First-principles data

[DFT-r2SCAN] monoclinic HfPd2NiSi4 (space group Pm): unit cell volume = 120.0 Å³, number of formula units Z = 1
[RPBE] tetragonal Au2PbGeSe4 (space group I-4): unit cell volume = 503.6 Å³, number of atoms in the cell = 16
[DFT-r2SCAN] trigonal Na2Ba6PN (space group P-3m1): unit cell volume = 491.1 Å³, number of formula units Z = 1, volume per atom = 49.11 Å³
[DFT-PBEsol] tetragonal Cs4Ca4AsPSb2 (space group I4mm): unit cell volume = 918.3 Å³, number of atoms in the cell = 24